DFT results

r²SCAN predicts that C1 Ga1 V3 in Cmcm has a vanadium phonon band centre of 251 cm-1, a gallium phonon band centre of 198 cm-1 and a carbon phonon band centre of 633 cm-1.